{"formula": "HfTi5C5", "sg": "C2/m", "case": "Cu in dilute solid solution", "xc": "r²SCAN", "heat of solution of Cu [eV]": 1.48, "heat of solution of Cu at saturation [eV]": 1.58, "change of volume by one atom of Cu [Å³]": 10.2, "excess of the heat at saturation over that from the element [eV]": 0.10}
{"formula": "TiFeB6", "sg": "Pmn21", "case": "Cu in dilute solid solution", "xc": "r²SCAN", "heat of solution of Cu [eV]": 1.37, "heat of solution of Cu at saturation [eV]": 1.37, "change of volume by one atom of Cu [Å³]": 0.2, "excess of the heat at saturation over that from the element [eV]": 0.00}